PBEsol + SOC predicts that Cr3Si-type Nb₃Pt has a (1/ρ)(dρ/dT) at room temperature of 0.35 % per K, a 77 K resistivity of 50 μΩ·cm, a 8 nm wire resistivity at room temperature along the best of three axes of 300 μΩ·cm, a current-weighted average electron MFP ⟨ℓ⟩ at room temperature of 0.78 nm, a transport relaxation time τtr (Drude model, 300 K) of 3.2 fs and an electron thermal conductivity ke at room temperature (WF law) of 2.6 W/(m K).

PBEsol + SOC predicts that monoclinic WP₂ (C2/m) has a (1/ρ)(dρ/dT) at room temperature of 0.40 % per K, a 77 K resistivity of 5.2 μΩ·cm, a 8 nm wire resistivity at room temperature along the best of three axes of 42 μΩ·cm, a current-weighted average electron MFP ⟨ℓ⟩ at room temperature of 6.1 nm, a transport relaxation time τtr (Drude model, 300 K) of 14 fs and an electron thermal conductivity ke at room temperature (WF law) of 15 W/(m K).

r2SCAN gives hexagonal SrCo₂Al₉ (P6/mmm) a (1/ρ)(dρ/dT) at room temperature of 0.40 % per K, a 77 K resistivity of 1.3 μΩ·cm, a 8 nm wire resistivity at room temperature along the best of three axes of 24 μΩ·cm, a current-weighted average electron MFP ⟨ℓ⟩ at room temperature of 28 nm, a transport relaxation time τtr (Drude model, 300 K) of 36 fs and an electron thermal conductivity ke at room temperature (WF law) of 60 W/(m K).

PBEsol + SOC gives ScZnSn (P63/mmc) a (1/ρ)(dρ/dT) at room temperature of 0.36 % per K, a 77 K resistivity of 3.6 μΩ·cm, a 8 nm wire resistivity at room temperature along the best of three axes of 60 μΩ·cm, a current-weighted average electron MFP ⟨ℓ⟩ at room temperature of 16 nm, a transport relaxation time τtr (Drude model, 300 K) of 31 fs and an electron thermal conductivity ke at room temperature (WF law) of 32 W/(m K).